DFT results

When Ru5Rh3 [Amm2] is calculated with BEEF-vdW, the volume of the conventional unit cell (Z = 2) is 224.3 Å³ and the volume per atom is 14.02 Å³.

We ran LDA on TiGeO₄ [Immm] and found that its conventional cell volume is 265.8 Å³, its number of formula units Z is 4 and its volume per atom is 11.07 Å³.

When NaInZrSe3 [P21/m] is calculated with HSE06, the unit cell volume (Z = 2) is 312.1 Å³.

When the Zr-Ti-Cu-Au compound ZrTiCuAu₃ [Imm2] is calculated with PET-OMat-S (machine-learned potential), the volume of the unit cell (24 atoms) is 415.6 Å³.

When In2ICl [C2/m] is calculated with PBEsol, the volume of the unit cell is 592.4 Å³, the number of formula units Z is 4 and the volume per atom is 37.03 Å³.

When iron gallium silicide (Fe₅Ga₄Si) [P4/mmm] is calculated with PET-OMat-S (machine-learned potential), the unit cell volume (10 atoms) is 117.9 Å³.

When potassium manganese bromide (K₂MnBr₅) [I4mm] is calculated with r2SCAN+rVV10, the conventional cell volume is 525.3 Å³, the number of formula units Z is 2 and the volume per atom is 32.83 Å³.

We ran SevenNet-l3i5 (machine-learned potential) on NaGaPH [P63mc] and found that its conventional cell volume is 139.9 Å³ and its number of atoms in the cell is 8.

When YbPdPb [P-62m] is calculated with PET-OMat-S (machine-learned potential), the cell volume V (Z = 3) is 201.3 Å³.

We ran PET-OMat-S (machine-learned potential) on LaMn₂Si₂N [Cmmm] and found that its unit cell volume (12 atoms) is 167.1 Å³ and its volume per atom is 13.93 Å³.

We ran r²SCAN on dysprosium gold antimonide (Dy₃Au₃Sb₄) [I-43d] and found that its unit cell volume is 964.0 Å³, its number of atoms in the cell is 40 and its volume per atom is 24.10 Å³.

When barium mercury sulfide (BaHgS₂) [Pmc2₁] is calculated with vdW-DF-cx, the unit cell volume is 436.3 Å³ and the number of atoms in the cell is 16.

When potassium magnesium bismuth telluride (KMg₂BiTe) [Pnma] is calculated with HSE06+D3, the volume of the conventional unit cell (20 atoms) is 630.0 Å³.

When the Cu-Au-In-Sn compound CuAu₃In₅Sn₃ [Cm] is calculated with PBEsol, the cell volume is 554.3 Å³, the number of formula units Z is 2 and the volume per atom is 23.09 Å³.

When NaCa3Rh3H12 [R-3m] is calculated with r²SCAN, the cell volume (hexagonal axes, 57 atoms) is 562.0 Å³ and the volume per atom is 9.860 Å³.

When the Ba-Pt-Al-Sn compound BaPtAlSn₂ [Imm2] is calculated with optB88-vdW, the volume of the conventional unit cell is 267.6 Å³ and the number of formula units Z is 2.